Compound & Space group & Method & Magnetic moment [μB/formula unit] \\
\hline
Ti$_{5}$W$_{4}$Os$_{3}$Cu$_{6}$ & P4mm & DFT (PBE) & 0.00 \\